First-principles data

crystal	space group	theory	ρλ along the worst axis [×10⁻¹⁶ Ω m²]
Cr2SiB2	Cmmm	r²SCAN	32.2